DFT results

| formula | symmetry | theory | result |
|---|---|---|---|
| LiPbIrH6 | F-43m | r2SCAN+rVV10 | unit cell volume (36 atoms) 382.8 Å³; volume per atom 10.63 Å³ |
| lithium gallium oxide | Cmmm | vdW-DF-cx | unit-cell volume (16 atoms) 184.0 Å³; volume per atom 11.50 Å³ |
| Sr2LaN2 | R-3m | vdW-DF-cx | conventional cell volume (hexagonal axes, 15 atoms) 363.9 Å³ |
| BaScTi2O6 | P4/mmm | GGA-PBEsol | unit-cell volume 117.0 Å³; number of formula units Z 1 |
| ordered Hf0.5Zr0.25Ti0.25N | C2/m | GGA-PBEsol | conventional cell volume (16 atoms) 176.3 Å³ |
| C2H4Se2 | Pna2_1 | HSE06+D3(BJ) | unit cell volume 480.9 Å³; number of formula units Z 4 |
| GaAlSb2 | P3m1 | PET-OMat-S+D3(BJ) (machine-learned potential) | unit cell volume 116.1 Å³; number of formula units Z 1; volume per atom 29.02 Å³ |
| Li2BaMg2Te4 | C222 | GGA-PBEsol | cell volume V 572.6 Å³; number of formula units Z 2 |
| Ag3NiIn2 | Pm | DFT-LDA | unit cell volume 99.43 Å³; number of atoms in the cell 6 |
| Ga4PAs3 | P-43m | HSE | conventional cell volume 177.7 Å³; number of formula units Z 1 |
| La4PdIn | C2/c | r²SCAN | conventional cell volume 746.6 Å³; number of formula units Z 4 |
| ZnIn4Sb4S | R3m | r²SCAN | unit-cell volume (hexagonal axes, Z = 3) 972.3 Å³ |